Simulation summary

HfTi3Pd2 (space group P4mm) | PET-OMat-S (machine-learned potential) | lowest optical-branch frequency at the BZ center (negative for an imaginary mode) 83.98 cm⁻¹